Simulation summary

Q: What does HSE06 with spin-orbit coupling give for In4Se3 in Pnnm, No. 58?
A: The Eg (HSE06+SOC) is 0.59 eV, the valence-band-edge spin splitting calculated with HSE06 is 0.000 meV, the HSE06 linear spin-splitting constant α_VBM is 0.00 eV Å, the relative weight of the Rashba component in the HSE06 valence-band-edge spin texture is 0.00 %, the HSE06 spin splitting at the conduction band minimum is 0.000 meV and the coefficient of the k-linear term in the conduction-band-edge spin splitting calculated with HSE06 is 0.00 eV Å.
When it is measured, the band gap is 0.65 eV.